First-principles data

* orthorhombic SnNb$_3$H$_2$ in Ama2, No. 40: r2SCAN meta-GGA real part of the dielectric function at 633 nm 6.8, Im(ε) at 633 nm 30
* Hf2CS in R3m: r2SCAN meta-GGA real part of the dielectric function at 633 nm 2.3, Im(ε) at 633 nm 14
* CaLaAgAu in F-43m: r2SCAN meta-GGA real part of the dielectric function at 633 nm -4.5, Im(ε) at 633 nm 12
* cubic BiAuMg in F-43m, No. 216: r2SCAN+rVV10 real part of the dielectric function at 633 nm 10, Im(ε) at 633 nm 15